Calculated properties

## Cd3S2Se in P-3m1
r²SCAN results
volume of the unit cell: 126.9 Å³
number of atoms in the cell: 6